| Compound | Symmetry | Functional | Result |
|---|---|---|---|
| orthorhombic Al₂PtCe | Cmcm, orthorhombic | DFT-r2SCAN | n(Ce 5d) per atom summed over filled states 2.2; band center ε_5d − EF of occupied Ce states -2.19 eV; n(Ce 4f) per atom summed over filled states 1.1; band center ε_4f − EF of occupied Ce states -0.28 eV; n(Pt 5d) per atom summed over filled states 8.9; band center ε_5d − EF of occupied Pt states -4.14 eV |
| orthorhombic Hg₂TeO₅ | Pna2₁, orthorhombic | DFT-r2SCAN | n(Hg 5d) per atom summed over filled states 9.8; mean energy of the filled mercury 5d states measured from the valence band edge -4.94 eV; n(Te 5s) per atom summed over filled states 0.7; mean energy of the filled tellurium 5s states measured from the valence band edge -9.85 eV; n(Te 5p) per atom summed over filled states 1.3; mean energy of the filled tellurium 5p states measured from the valence band edge -5.55 eV |
| monoclinic Pt₄RhMo | C2/m, monoclinic | DFT-r2SCAN | n(Mo 4d) per atom summed over filled states 5.1; band center ε_4d − EF of occupied Mo states -3.32 eV; n(Rh 4d) per atom summed over filled states 8.2; band center ε_4d − EF of occupied Rh states -2.89 eV; n(Pt 5d) per atom summed over filled states 8.9; band center ε_5d − EF of occupied Pt states -3.91 eV |
| monoclinic MoSb₂ | C2/m, monoclinic | DFT-r2SCAN | n(Mo 4d) per atom summed over filled states 5.6; band center ε_4d − EF of occupied Mo states -2.58 eV; n(Sb 5s) per atom summed over filled states 1.6; band center ε_5s − EF of occupied Sb states -10.05 eV; n(Sb 5p) per atom summed over filled states 3.2; band center ε_5p − EF of occupied Sb states -3.96 eV |